DFT results

formula, space group, method, result
zinc-blende indium phosphide, No. 216, GFN1-xTB (tight binding), unit cell volume (8 atoms) 213.3 Å³
Hf3Pt2NiAl3, P-62m, r²SCAN, conventional cell volume 150.8 Å³; number of formula units Z 1
Mg6SeSTe4, No. 8, PET-OMat-S (machine-learned potential), conventional cell volume (24 atoms) 580.8 Å³
indium tungsten oxide In6WO12, No. 148, GGA-PBEsol, cell volume (hexagonal axes) 704.6 Å³; number of formula units Z 3
strontium niobium oxide Sr3Nb2O7, No. 139, r²SCAN, cell volume V 335.5 Å³; number of formula units Z 2; volume per atom 13.98 Å³
La3Mg4Sn4, Immm, r²SCAN, cell volume V 610.1 Å³; number of atoms in the cell 22
nickel indium telluride Ni6InTe2, No. 107, GGA-PBEsol, unit-cell volume (Z = 2) 266.2 Å³; volume per atom 14.79 Å³
ZrTi3GaAl3 intermetallic, No. 6, GGA-PBE, unit cell volume 135.3 Å³; number of formula units Z 1
NbSiP, P4/nmm, r²SCAN, unit-cell volume 91.14 Å³; number of atoms in the cell 6; volume per atom 15.19 Å³
calcium orthostannate, No. 55, r²SCAN, unit cell volume (14 atoms) 182.3 Å³; volume per atom 13.02 Å³
zinc molybdenum oxide Zn2Mo3O8, No. 186, vdW-DF2, volume of the unit cell (Z = 2) 310.2 Å³
In2TeSe, P1, rVV10, volume of the unit cell 124.0 Å³; number of atoms in the cell 4
Zr5Sb3S, No. 193, GGA-PBEsol, unit-cell volume 365.8 Å³; number of formula units Z 2
W3Te4S2, No. 1, optPBE-vdW, cell volume V (Z = 1) 223.1 Å³; volume per atom 24.79 Å³
NbTaAsP, No. 156, GGA-PBE, conventional cell volume 67.17 Å³; number of formula units Z 1
Ta5Mo intermetallic, No. 2, HISS, cell volume 106.0 Å³; number of atoms in the cell 6